Simulation summary

Q: What does DFT-r2SCAN give for Na2Li2NpO5 [#8]?
A: The unit cell volume (Z = 2) is 231.1 Å³.

Q: What does DFT-HSE06 give for Au3GaTe4 [#121]?
A: The unit cell volume is 479.0 Å³ and the number of formula units Z is 2.

Q: What does DFT-r2SCAN give for V3CrAl [#12]?
A: The cell volume V (Z = 4) is 274.4 Å³.

Task: estimate the DFT-PBEsol result for HoPd2Si2 [I4/mmm].
Answer: conventional cell volume (Z = 2) 166.7 Å³